First-principles data

P42/mnm MoO2(100) on P4/mmm TaRu(101)
functional: r2SCAN+rVV10
work of separation: 2.62 J/m²
shortest distance across: 1.89 Å
contact potential: 0.826 eV

film of Mo2N(100) [I41/amd] on TiGe2(010) [Fddd]
functional: r2SCAN+rVV10
work of separation: 2.70 J/m²
shortest distance across: 1.90 Å
contact potential: -0.55 eV

film of MgAg(110) [Pm-3m] on AlInN2(100) [Pmc21] [wurtzite (11-20)]
functional: r2SCAN+rVV10
remark: this method failed a lab check: work of separation
work of separation: 2.35 J/m²

film of TlCl(100) [Pm-3m] on SrTiO3(100) [Pm-3m]
functional: r2SCAN+rVV10
work of separation: 0.575 J/m²
shortest distance across: 2.71 Å
interface dipole: -0.914 eV

Rh(001) on TaN(10−10) (tungsten carbide structure)
functional: r2SCAN+rVV10
remark: this method failed its lab check
work of separation: 3.29 J/m²
work of adhesion (at most twice the metal's surface energy): 3.29 J/m²
contact angle: 86 degrees

film of MgAs4(103) [P41212] on Cu2ZnSnS4(100) [I-4]
functional: r2SCAN+rVV10
work of separation: 1.01 J/m²
shortest distance across: 2.31 Å
interface dipole: 0.0429 eV

NiAl(110)/C-terminated WC(0001) (tungsten carbide structure) interface
functional: r2SCAN+rVV10
work of separation: 5.05 J/m²
work of adhesion (at most twice the metal's surface energy): 4.00 J/m²
contact angle: 0 degrees
spacing: 1.39 Å

Im-3m W(110) on P63/mmc SrIn2P2(0001)
functional: r2SCAN+rVV10
remark: this method failed a lab check: work of separation
work of separation: 2.44 J/m²

film of SrMoO4(001) [I41/a] on La2TiO5(001) [Pnma], lattice match 2
functional: r2SCAN+rVV10
work of separation: 1.34 J/m²
shortest distance across: 1.96 Å
interface dipole: 1.07 eV

Fm-3m LaSb(100) on Pm-3m BaSnO3(100)
functional: r2SCAN+rVV10
remark: this method failed a lab check: work of separation
work of separation: 1.34 J/m²

film of MgF2(110) [P42/mnm] on Ca3SiO(001) [Pnma]
functional: r2SCAN+rVV10
work of separation: 0.869 J/m²
shortest distance across: 2.33 Å
interface dipole: 0.991 eV

film of BaAl2O4(0001) [P6322] on AlGaN2(010) [Pmc21] [wurtzite (10-10)]
functional: r2SCAN+rVV10
work of separation: 2.10 J/m²
shortest distance across: 1.89 Å
interface dipole: -0.59 eV